Calculated properties

When Hf4Zr2N5 [#12] is calculated with DFT-r2SCAN, the volume of the conventional unit cell is 281.4 Å³ and the number of atoms in the cell is 22.